Q: What does HSE06 hybrid DFT give for substitutional O on the As site at the Pt(001)/GaAs(001) interface (1.56·10¹⁴ at./cm²) (remark: the reference site may not be converged; a lone dopant may differ; an idealized interface; the same calculation in r2SCAN failed its lab check on Si and Ge)?
A: The segregation energy (from the interior of GaAs) is -1.63 eV.

Q: What does r2SCAN meta-GGA give for Bi_Si substitutional impurity at the MoSi2(110)∥Si(001) interface (1.12·10¹⁴ at./cm²) (remark: a nearly equal site gives another shift; the reference site may not be converged; an idealized interface; this method failed its lab check)?
A: The segregation energy (from the interior of Si) is -1.00 eV, the segregation energy (from the interior of MoSi2) is -3.33 eV and the partition energy (inside MoSi2 less inside Si) is 2.33 eV.